Simulation summary

When monoclinic NiMo3Al2B4 (space group Cm, #8) is calculated with r²SCAN, the cell volume V is 215.6 Å³, the number of formula units Z is 2 and the volume per atom is 10.78 Å³.
When rutile TiO2 is calculated with MACE-MPA-0+D3(BJ) (machine-learned potential), the conventional cell volume (6 atoms) is 62.86 Å³.
We ran r²SCAN on pyrochlore Bi2Sn2O7 and found that its unit-cell volume (88 atoms) is 1204 Å³.
When orthorhombic Ca2Pt2Cd (space group Immm, #71) is calculated with GGA-PBEsol, the cell volume (Z = 2) is 217.4 Å³.
When rhombohedral KBe2BO3F2 (space group R32, #155) is calculated with r²SCAN+D3(BJ), the cell volume V (hexagonal axes, 27 atoms) is 304.9 Å³ and the volume per atom is 11.29 Å³.
When trigonal NiCuAl (space group P3m1, #156) is calculated with PET-OMat-S (machine-learned potential), the volume of the unit cell (3 atoms) is 37.32 Å³.
When triclinic AgBiP2S6 (space group P-1, #2) is calculated with HSE (remark: it relaxed far from the starting structure), the unit cell volume (Z = 2) is 483.0 Å³.
When orthorhombic MgCdS2 (space group Pmmn, #59) is calculated with PET-OMat-S (machine-learned potential), the unit cell volume is 155.5 Å³ and the number of atoms in the cell is 8.
We ran GGA-PBEsol on monoclinic W3Si5Ge (space group C2, #5) and found that its unit cell volume (Z = 2) is 245.1 Å³.
When tetragonal LuVRu4Sn2 (space group P4/mmm, #123) is calculated with r²SCAN, the unit cell volume (Z = 1) is 127.4 Å³.
We ran r²SCAN on monoclinic Cu21OTe16 (space group Pm, #6) and found that its unit cell volume (Z = 1) is 779.4 Å³.
We ran r²SCAN on cubic MgPdCuAl (space group F-43m, #216) and found that its cell volume is 230.1 Å³ and its number of atoms in the cell is 16.
We ran GGA-PBEsol on rhombohedral Ga7P2N4Sb (space group R3m, #160) and found that its unit cell volume (hexagonal axes, 42 atoms) is 658.9 Å³ and its volume per atom is 15.69 Å³.
We ran PW91 on orthorhombic WAsBi (space group Pmn21, #31) and found that its unit cell volume is 138.0 Å³ and its number of formula units Z is 2.
When orthorhombic Rb2PdOSe (space group Imm2, #44) is calculated with r²SCAN, the unit cell volume (10 atoms) is 240.5 Å³.
We ran r²SCAN on cubic SrCd (space group Pm-3m, #221) and found that its unit cell volume is 65.81 Å³ and its number of formula units Z is 1.